First-principles data

Task: estimate the SevenNet-l3i5+D3(BJ) (machine-learned potential) result for Mg2PI (R3m).
Answer: volume of the unit cell (hexagonal axes, 12 atoms) 338.6 Å³ and volume per atom 28.22 Å³

Task: estimate the vdW-DF3-opt2 result for Cs2CaCl4 (I4/mmm).
Answer: volume of the unit cell (Z = 2) 483.1 Å³ and volume per atom 34.50 Å³

Task: estimate the r2SCAN+U result for Ba2YFe3O8 (P4/mmm).
Answer: volume of the unit cell (14 atoms) 182.3 Å³ and volume per atom 13.02 Å³

Task: estimate the r2SCAN meta-GGA result for Ca2OTe (P4/nmm).
Answer: volume of the unit cell (Z = 2) 184.6 Å³ and volume per atom 23.08 Å³

Task: estimate the r2SCAN meta-GGA result for In3P2Sb (I4/mmm).
Answer: volume of the unit cell 280.8 Å³ and number of formula units Z 2

Task: estimate the r2SCAN meta-GGA result for ReCoB2 (Amm2).
Answer: volume of the unit cell 71.25 Å³, number of atoms in the cell 8 and volume per atom 8.907 Å³

Q: What does DFT (PBEsol) give for MgAgGaS3 (Cm)?
A: The volume of the unit cell is 258.4 Å³ and the number of atoms in the cell is 12.

Q: What does r2SCAN+rVV10 give for KPuTe4 (P4/nbm)?
A: The volume of the unit cell (12 atoms) is 411.4 Å³.

Task: estimate the non-SCC DFTB (tight binding) result for low cristobalite (SiO2).
Answer: volume of the unit cell (12 atoms) 162.2 Å³

Q: What does r2SCAN+rVV10 give for melilite-type Ba2CuGe2O7?
A: The volume of the unit cell is 387.5 Å³, the number of formula units Z is 2 and the volume per atom is 16.15 Å³.

Task: estimate the r2SCAN meta-GGA result for Ti2Hf3CN4 (P-6m2).
Answer: volume of the unit cell 113.0 Å³ and number of atoms in the cell 10

Task: estimate the DFT (PBEsol) result for YPtGa3 (I-4m2).
Answer: volume of the unit cell (10 atoms) 177.6 Å³

Q: What does DFT (PBE) give for CsInSeTe (Fmmm)?
A: The volume of the unit cell is 1240 Å³ and the number of formula units Z is 8.

Q: What does PET-OMat-S (machine-learned potential) give for Ru4Co3NiAl8 (I4/mmm)?
A: The volume of the unit cell (32 atoms) is 406.6 Å³.

Q: What does WC give for KTaO3 (P4mm)?
A: The volume of the unit cell (5 atoms) is 63.59 Å³.

Q: What does PET-OMat-S (machine-learned potential) give for Nb2Cu (I4/mcm)?
A: The volume of the unit cell is 195.5 Å³ and the number of atoms in the cell is 12.

Q: What does r2SCAN+D4 give for Sr3GaO (Pm-3m)?
A: The volume of the unit cell is 133.0 Å³ and the number of formula units Z is 1.

Q: What does r2SCAN meta-GGA give for PbSiS4 (I-4)?
A: The volume of the unit cell (12 atoms) is 319.4 Å³ and the volume per atom is 26.62 Å³.

Task: estimate the r2SCAN meta-GGA result for NaTaAs2 (R-3m).
Answer: volume of the unit cell (hexagonal axes) 252.3 Å³ and number of atoms in the cell 12

Q: What does HSE06 hybrid DFT give for ordered Ga0.5Al1.5NP (P3m1)?
A: The volume of the unit cell (8 atoms) is 122.2 Å³.

Task: estimate the DFT (PBEsol) result for Cu2AsCl (P3m1).
Answer: volume of the unit cell 66.21 Å³, number of formula units Z 1 and volume per atom 16.55 Å³

Task: estimate the HSE06 hybrid DFT result for ordered GaP0.5As0.25Sb0.25 (P3m1).
Answer: volume of the unit cell (8 atoms) 184.3 Å³

Task: estimate the PET-OMAD-S (machine-learned potential) result for In4Bi3PS4 (Cm).
Answer: volume of the unit cell 645.4 Å³ and number of atoms in the cell 24

Q: What does MACE-MPA-0 (machine-learned potential) give for Sc2GaAl3N6 (Cm)?
A: The volume of the unit cell (Z = 2) is 290.6 Å³ and the volume per atom is 12.11 Å³.